We ran DFT (r2SCAN) on zincblende magnesium selenide (F-43m, No. 216) and found that its static εr is 6.7.

When Na5TaO5 (sodium tantalum oxide) (C2/c, No. 15) is calculated with DFT (r2SCAN), the static εr is 7.0.

When K2CdSiO4 (I-4, No. 82) is calculated with DFT (r2SCAN), the static εr is 14.4.

When AlPS2Se2 (P1, No. 1) is calculated with DFT (r2SCAN), the static εr is 7.5.